Calculated properties

Within r2SCAN, CaTe3O8 [C2/c] (at 600 K) is found to have a heat-carrier mean free path (median) of 13 nm, a median velocity of the phonons responsible for heat conduction of 2.5 km s⁻¹ and a median heat-carrier lifetime of 4.5 ps.
Within r²SCAN+rVV10, C7H12Cl6N6O6 [C2] is found to have a shear modulus of 8.3 GPa, a tensile modulus of 21.7 GPa, a Poisson ratio (ν) of 0.31, a density ρ of 1.90 g cm⁻³, an inverse volume compressibility of 16.3 GPa and a universal anisotropy index A^U of 4.8.
AcTl2K3O6 [C2/m] was studied in HSE06, where its computed bandgap energy equals 2.1 eV.
CrBiCl6 [C2] (on the lattice of BiCrBr6) was studied in LAK, where its directionally averaged hole effective mass (harmonic mean) equals 4.003 m₀ and its largest atomic spin magnetic moment equals 2.937 μ_B.
InGaAl2N4 [R3m] was studied in optB86b-vdW, where its computed bandgap energy equals 1.1 eV.
Within r²SCAN with HSE06 band edges, a Li atom occupying a Cd lattice site in Zn4CdSe4S [Imm2] (in the growth that favours it most) (remark: further charges may be stable) is found to have a formation energy E_f of the defect with charge +1 for a Fermi level at the top of the valence band of 1.57 eV, a formation energy E_f of the defect with charge 0 for a Fermi level at the top of the valence band of 0.85 eV and a formation energy E_f of the defect with charge -1 for a Fermi level at the top of the valence band of 1.08 eV.
h-WO3 [P6_3/mcm] was studied in r2SCAN (remark: has imaginary modes; without LO-TO splitting), where its ω_max(Γ) equals 1056 cm^-1.
Within r2SCAN, OsScCaO6 [P-31c] is found to have a density of states at the Fermi energy of 0.33 per eV per atom.
P-3m1 Co2AlSi2(01-11)/Pbcm PbO(100) was studied in r²SCAN+rVV10 (remark: this method failed a lab check: work of separation), where its work of separation equals 0.486 J/m2.
Within DD-RSH-CAM+SOC, Ba3SiO5 [I4/mcm] is found to have a computed bandgap energy of 6.5 eV.
Within r²SCAN+rVV10, La substituting for Hf (site 1 of 2) in HfSnS4 [P3m1] (1 in 6) is found to have a computed E_LUMO − E_HOMO of 0.000 eV.
Ca2Rb2CsF7 [I4/mmm] was studied in r²SCAN shifted to the HSE06 gap, where its long-wavelength refractive index equals 1.45, its electronic dielectric constant equals 2.12, its refractive index n (λ = 589 nm) equals 1.46, its double refraction at long wavelengths equals 0.003, its refractive-index anisotropy at 589 nm equals 0.003 and its Abbe number Vd equals 94.
Negative charge carriers (e⁻) in ordered CaTe0.8S0.2 [Immm] was studied in r²SCAN+SOC, where its maximum PF/τ at room temperature equals 9.2 ×10¹⁰ W/(m K² s), its maximum PF/τ at 600 K equals 25 ×10¹⁰ W/(m K² s) and its maximum PF/τ at 900 K equals 46 ×10¹⁰ W/(m K² s).
Within r2SCAN, ReB [P-6m2] is found to have a width of the hyperbolic energy window of 0.00 eV, a C* of 14, a L* colour parameter of 80, an a* value of 0.00, a b* color value (+ yellow, − blue) of 14 and a lowest of the three principal plasma energies of 5.44 eV.
C14 CeOs2 [P63/mmc] was studied in r2SCAN, where its N(EF) including spin-orbit coupling equals 1.06 per eV per atom.
Within r2SCAN, Au2NdSi2 [I4/mmm] is found to have an electric field gradient asymmetry η at the silicon nucleus of 0.00.
GaCu2 [P-62m] was studied in r2SCAN, where its width of the photon-energy range with hyperbolic dispersion equals 0.00 eV and its average interband ε₂ between 800 and 2500 nm equals 24.
Within r2SCAN, BiKF4 [P4/mmm] (remark: without LO-TO splitting) is found to have an ω_max(Γ) of 374 cm^-1.
Within r2SCAN, SrGeAs2O8 [C2/m] is found to have an average Bader volume per Sr atom of 17.8 Å^3, an average Bader volume per Ge atom of 5.9 Å^3, an average Bader volume per As atom of 7.7 Å^3 and an average Bader volume per O atom of 14.7 Å^3.
Within PBEsol+D3, Al4Ga2ZnLa [P4/mmm] is found to have a ΔEf of -0.3 eV atom⁻¹.
Within r2SCAN, AgCu7 [P-1] is found to have a bare plasma frequency ωpl of 8.45 eV, a root-mean-square Fermi velocity of 10.9 ×10⁵ m/s, a ρ0λ product of 7.65 ×10⁻¹⁶ Ω m², a lowest Drude plasma frequency of 8.11 eV, a Drude plasma energy (maximum over directions) of 8.69 eV and a ρλ product along the best axis of 7.32 ×10⁻¹⁶ Ω m².
The (100) surface of Sc4O5 [I4/m] was studied in r2SCAN, where its surface energy equals 1.4 J/m2.
RhPd3La4 [P-1] was studied in MACE-MPA-0 (machine-learned potential), where its average volume per atom equals 26 Å³ per atom.
WTl6O12 [R-3] was studied in r2SCAN, where its computed bandgap energy equals 0.5 eV.